## TiAsTe (Immm)
r²SCAN results
crystallographic density D_x: 6.83 g/cm³
energy above the lowest-energy combination of other phases: 14 meV per atom
atomisation energy per atom: 4.03 eV/atom
total DOS at the Fermi energy: 0.12 per eV per atom

## RbHgI3 (Ama2)
r2SCAN+rVV10 results
crystallographic density D_x: 4.89 g/cm³
energy above the lowest-energy combination of other phases: 48 meV per atom
atomisation energy per atom: 2.04 eV/atom

## KBaCo₂O₄ (I4̄)
r2SCAN+U results
crystallographic density D_x: 4.96 g/cm³

## CsIrTe₂ (R3̄m)
PBE results
crystallographic density D_x: 7.64 g/cm³
energy above the lowest-energy combination of other phases: 65 meV per atom
atomisation energy per atom: 3.71 eV/atom

## Mo₂IrB₂ (Pnnm)
PBE results
crystallographic density D_x: 11.89 g/cm³
energy above the lowest-energy combination of other phases: 38 meV per atom
atomisation energy per atom: 6.91 eV/atom
total DOS at the Fermi energy: 0.51 per eV per atom

## RuC₂ (Pmmn)
PBEsol results
crystallographic density D_x: 7.489 g/cm³
avg. NN distance r_NN: 1.686 angstrom
unit cell dimension a: 2.542 angstrom
b: 4.321 angstrom
lattice parameter c: 5.050 angstrom
⟨d_NN⟩ (C site, 3-fold coordination): 1.475 angstrom

## K₄BeP₂ (C2/m)
r2SCAN+rVV10 results
crystallographic density D_x: 1.88 g/cm³
atomisation energy per atom: 2.56 eV/atom

## orthorhombic potassium tetrathioantimonate
r2SCAN+rVV10 results
crystallographic density D_x: 2.69 g/cm³
energy above the lowest-energy combination of other phases: -42 meV per atom
atomisation energy per atom: 3.31 eV/atom

## Li₁₂Zn₃Al₃Sn₂ (R3m)
PBEsol results
crystallographic density D_x: 3.20 g/cm³
total DOS at the Fermi energy: 0.24 per eV per atom

## Cu₂MnO₄ (P2₁/c)
r²SCAN results
crystallographic density D_x: 6.09 g/cm³
energy above the lowest-energy combination of other phases: 43 meV per atom
atomisation energy per atom: 4.45 eV/atom

## LiI₃ (P6̄2c)
r2SCAN+D4 results
crystallographic density D_x: 4.23 g/cm³
total DOS at the Fermi energy: 0.15 per eV per atom

## Mn(OH)Cl (Pnma)
r2SCAN+U+rVV10 results
crystallographic density D_x: 3.17 g/cm³
energy above the lowest-energy combination of other phases: -26 meV per atom

## LiYTe₂ (P3m1)
r2SCAN+rVV10 results
crystallographic density D_x: 4.67 g/cm³
atomisation energy per atom: 4.24 eV/atom

## barium monoferrite (BaFe₂O₄) (P3̄1m)
r2SCAN+U results
crystallographic density D_x: 4.68 g/cm³
energy above the lowest-energy combination of other phases: -23 meV per atom
lab value: BaFe2O4 (hexagonal, P63/mmc): density 4.78 g/cm³ (298 K, X-ray)

## TiBeP (P4/nmm)
r²SCAN results
crystallographic density D_x: 4.02 g/cm³
atomisation energy per atom: 4.65 eV/atom
total DOS at the Fermi energy: 0.53 per eV per atom

## Mn₄NiSb₅ (P6̄m2)
r²SCAN results
crystallographic density D_x: 7.12 g/cm³
energy above the lowest-energy combination of other phases: 25 meV per atom
atomisation energy per atom: 3.26 eV/atom
total DOS at the Fermi energy: 0.43 per eV per atom

## CaNi₄In (F4̄3m)
r²SCAN results
crystallographic density D_x: 7.61 g/cm³
energy above the lowest-energy combination of other phases: 22 meV per atom
atomisation energy per atom: 4.02 eV/atom
total DOS at the Fermi energy: 0.59 per eV per atom

## Cs₂AgCl₄ (I4/mmm)
HSEsol results
crystallographic density D_x: 3.84 g/cm³
energy above the lowest-energy combination of other phases: 20 meV per atom

## Li₂Ca₆N₉ (P3̄m1)
PBE results
crystallographic density D_x: 2.56 g/cm³
energy above the lowest-energy combination of other phases: 13 meV per atom
atomisation energy per atom: 4.23 eV/atom
total DOS at the Fermi energy: 0.38 per eV per atom

## EuCuBeSi₂ (I4̄m2)
r²SCAN results
crystallographic density D_x: 5.87 g/cm³
atomisation energy per atom: 4.28 eV/atom
total DOS at the Fermi energy: 0.417 per eV per atom

## Ba₂Eu₂Sb₂O (I4/mmm)
PBE results
crystallographic density D_x: 6.18 g/cm³
energy above the lowest-energy combination of other phases: -65 meV per atom
atomisation energy per atom: 3.94 eV/atom
total DOS at the Fermi energy: 0.17 per eV per atom

## RbKSe₂ (P6̄2m)
r2SCAN+rVV10 results
crystallographic density D_x: 3.25 g/cm³
energy above the lowest-energy combination of other phases: 7 meV per atom
atomisation energy per atom: 2.90 eV/atom

## MnHf2Te2 (I4/mmm)
r2SCAN+rVV10 results
crystallographic density D_x: 9.35 g/cm³
energy above the lowest-energy combination of other phases: 122 meV per atom
atomisation energy per atom: 4.93 eV/atom
total DOS at the Fermi energy: 0.51 per eV per atom

## V₄C₂N (R3̄m)
r²SCAN results
crystallographic density D_x: 5.93 g/cm³
energy above the lowest-energy combination of other phases: 78 meV per atom
atomisation energy per atom: 6.30 eV/atom
total DOS at the Fermi energy: 0.44 per eV per atom

## LiLa2RuO6 (P21/c)
r²SCAN results
crystallographic density D_x: 6.52 g/cm³
energy above the lowest-energy combination of other phases: -50 meV per atom
atomisation energy per atom: 5.98 eV/atom

## Ba2YbBiO6 (R-3)
r²SCAN results
crystallographic density D_x: 8.03 g/cm³
energy above the lowest-energy combination of other phases: -92 meV per atom
atomisation energy per atom: 5.12 eV/atom

## Mo₃NbN₄ (P4/mmm)
r²SCAN results
crystallographic density D_x: 8.837 g/cm³
avg. NN distance r_NN: 2.156 angstrom
unit cell dimension a: 3.076 angstrom
lattice parameter c: 8.674 angstrom
⟨d_NN⟩ (Mo site, 6-fold coordination): 2.170 angstrom

## potassium metastannate (K₂SnO₃) (Cmc2₁)
r²SCAN results
crystallographic density D_x: 3.87 g/cm³
energy above the lowest-energy combination of other phases: -20 meV per atom
atomisation energy per atom: 4.03 eV/atom
lab value: K2SnO3 (Pnma): density 3.83 g/cm³ (X-ray density, X-ray diffraction)

## NaCu₄As₂ (R3̄m)
r2SCAN+rVV10 results
crystallographic density D_x: 6.38 g/cm³
atomisation energy per atom: 3.58 eV/atom
total DOS at the Fermi energy: 0.28 per eV per atom

## AuCd (P6₃/mmc)
PBEsol results
remark: doubtful
crystallographic density D_x: 11.92 g/cm³
lab value: AuCd (trigonal, P31m): density 14.02 g/cm³ (298 K, X-ray density, X-ray diffraction)

## Sb₂C₆AsF₉ (P1)
r2SCAN+rVV10 results
crystallographic density D_x: 3.88 g/cm³
energy above the lowest-energy combination of other phases: 14 meV per atom
atomisation energy per atom: 5.11 eV/atom
total DOS at the Fermi energy: 0.00 per eV per atom

## strontium metaplumbate (SrPbO₃) (R3̄)
r²SCAN results
crystallographic density D_x: 7.15 g/cm³
energy above the lowest-energy combination of other phases: 27 meV per atom
atomisation energy per atom: 4.53 eV/atom
lab value: SrPbO3 (orthorhombic distorted perovskite, Pnma): density 7.79 g/cm³